DFT results

| compound | space group | case | theory | remark | result |
|---|---|---|---|---|---|
| I41/a CaMoO4(001) on P-1 HfZrO4(001) [baddeleyite (001)] | - | - | r²SCAN+rVV10 | - | work of separation 2.12 J/m2; shortest distance across the interface 2.23 Å; dipole potential step across the interface -0.34 eV |
| O60Ga40 glass | - | substitutional Mg impurity at the Ga site, site-averaged, EF at VBM, referenced to hcp Mg and α-Ga | r²SCAN | the same calculation in HSE06 failed its lab check; a learned potential made the glass | E_f (q = 0) 0.42 eV; E_f (q = -1) 0.72 eV |
| ScCuZnIn | F-43m | - | r²SCAN | - | occupation n_3d per Sc atom 2.2; occupied Sc 3d band centre relative to EF -2.30 eV; occupation n_3d per Cu atom 9.7; occupied Cu 3d band centre relative to EF -3.58 eV; occupation n_3d per Zn atom 9.9; occupied Zn 3d band centre relative to EF -8.13 eV |
| PbInNpCl6 | P-31c | - | r²SCAN+U | - | Js 0.15 T |